Simulation summary

compound; symmetry; functional; site-projected magnetic moment of Rh [Bohr magnetons]; site-projected magnetic moment of Pt [Bohr magnetons]
Pt₂Rh; Immm; r²SCAN; 1.15; 0.47